DFT results

According to HSE06, RuPt in P4/mmm has a volume of the conventional unit cell (Z = 1) of 28.31 Å³.

According to r2SCAN, K2ZrBr5Cl in I4mm has a volume of the conventional unit cell of 588.8 Å³ and a number of formula units Z of 2.

At the LDA level, beryllium zinc telluride (BeZn3Te4) in P-43m shows a volume of the conventional unit cell (8 atoms) of 202.2 Å³ and a volume per atom of 25.28 Å³.

At the BEEF-vdW level, In2P2SnO8 in P-3 shows a volume of the conventional unit cell (Z = 1) of 226.3 Å³.

At the PBEsol level, sodium lithium gallium telluride (NaLiGa2Te4) in P-42c shows a volume of the conventional unit cell of 501.0 Å³ and a number of formula units Z of 2.

According to r2SCAN, gallium yttrium phosphide (GaYP2) in P3m1 has a volume of the conventional unit cell (Z = 1) of 103.3 Å³.

According to PBE, Cu2SSe in P-6m2 has a volume of the conventional unit cell of 64.45 Å³ and a number of formula units Z of 1.

At the r2SCAN+rVV10 level, potassium calcium lead oxide (K2CaPbO4) in P2/m shows a volume of the conventional unit cell (Z = 1) of 124.1 Å³ and a volume per atom of 15.51 Å³.

At the SCAN+rVV10 level, AlNb2W3 intermetallic in P4/mmm shows a volume of the conventional unit cell (Z = 1) of 96.54 Å³ and a volume per atom of 16.09 Å³.

According to PBE, Ge2SiN4 in Cc has a volume of the conventional unit cell of 307.3 Å³ and a number of formula units Z of 4.

At the r2SCAN level, barium yttrium tungsten telluride (BaY2WTe6) in P2_1/m shows a volume of the conventional unit cell (60 atoms) of 2204 Å³ and a volume per atom of 36.74 Å³.

At the r2SCAN level, lanthanum osmium oxide (La4Os6O19) in I23 shows a volume of the conventional unit cell (58 atoms) of 741.2 Å³ and a volume per atom of 12.78 Å³.